Computed values

* TiRh$_6$B$_4$ (P-6m2): r²SCAN conventional cell volume 123.0 Å³, number of formula units Z 1
* ordered InGa$_{0.5}$Al$_{0.5}$O$_3$ (Cm): MACE-MPA-0 (machine-learned potential) conventional cell volume (20 atoms) 240.2 Å³
* Hf$_4$MnSb$_2$ (I4/mcm): r²SCAN conventional cell volume 620.2 Å³, number of atoms in the cell 28
* Ti3Au2Al4 (I4/mmm): r²SCAN conventional cell volume (18 atoms) 291.8 Å³
* CdZn$_3$SnO$_6$ (R3m): DFT-LDA conventional cell volume (hexagonal axes) 404.7 Å³, number of atoms in the cell 33
* AgInTe2 (P-4m2): MACE-MPA-0 (machine-learned potential) conventional cell volume 140.3 Å³, number of formula units Z 1
* AgFeTaO4 (P4322): PBE+U conventional cell volume (Z = 4) 368.5 Å³, volume per atom 13.16 Å³
* CaLaMg (P4/nmm): r²SCAN conventional cell volume (Z = 2) 206.6 Å³, volume per atom 34.43 Å³
* MgCoNi (P3m1): r²SCAN conventional cell volume 156.0 Å³, number of formula units Z 4
* Ti$_3$Al (trititanium aluminide) (I4/mmm): GGA-PBE conventional cell volume 133.8 Å³, number of atoms in the cell 8
* TiNbC2 (P4/mmm): MACE-MPA-0 (machine-learned potential) conventional cell volume 43.20 Å³, number of formula units Z 1
* InGeBi (Cm): r²SCAN conventional cell volume (6 atoms) 157.1 Å³
* CoPd$_3$Si$_8$ (Pmmm): SevenNet-0 (machine-learned potential) conventional cell volume (12 atoms) 185.9 Å³
* NdTeF (Cmme): GGA-PBEsol conventional cell volume (Z = 4) 257.2 Å³
* MnZrO$_3$ (R3c): PET-OMat-S (machine-learned potential) (remark: not the ground state) conventional cell volume (hexagonal axes, Z = 6) 376.3 Å³
* InPS4 (I-4): r²SCAN conventional cell volume 299.5 Å³, number of atoms in the cell 12
* ordered Sc$_{0.8}$Ga$_{0.2}$N (Immm): r²SCAN conventional cell volume (20 atoms) 222.1 Å³
* CaLaSi2 (Cmcm): HISS conventional cell volume (16 atoms) 398.0 Å³, volume per atom 24.88 Å³
* Pt$_4$Al$_4$Si$_3$ (P-43m): r²SCAN conventional cell volume 194.5 Å³, number of formula units Z 1
* Zr2TaSe5Te (Cm): rVV10 conventional cell volume 465.5 Å³, number of formula units Z 2, volume per atom 25.86 Å³
* 2H-metallic silver: DFT-LDA conventional cell volume 32.13 Å³, number of atoms in the cell 2
* Rb$_3$Hg$_4$F$_{12}$ (Im-3): r²SCAN conventional cell volume 712.9 Å³, number of atoms in the cell 38
* TaCo (Pm-3m): MACE-MPA-0 (machine-learned potential) (remark: not the ground state) conventional cell volume (2 atoms) 28.66 Å³
* VB$_2$ (vanadium diboride) (I4$_1$/amd): r²SCAN conventional cell volume (Z = 4) 93.00 Å³
* fluorite-type cobalt disilicide (Fm-3m): SevenNet-l3i5 (machine-learned potential) conventional cell volume (Z = 4) 154.6 Å³
* MoRe$_4$N$_3$ (P-6m2): r²SCAN conventional cell volume 88.64 Å³, number of atoms in the cell 8
* PbSiSb$_2$ (P3m1): GGA-PBEsol conventional cell volume 127.0 Å³, number of formula units Z 1
* GaB$_2$N$_2$Sb (P3m1): DFT-LDA conventional cell volume 68.78 Å³, number of formula units Z 1
* InB$_3$N$_2$As$_2$ (P-6m2): rev-vdW-DF2 conventional cell volume (8 atoms) 140.5 Å³
* PtSTe (P-6m2): PBE+D3(BJ) conventional cell volume 122.9 Å³, number of formula units Z 2
* LiCuAl$_2$Se$_4$ (I-4): r²SCAN+rVV10 conventional cell volume 351.5 Å³, number of atoms in the cell 16, volume per atom 21.97 Å³
* tetragonal germanium(IV) oxide: GGA-PBEsol conventional cell volume 56.64 Å³, number of atoms in the cell 6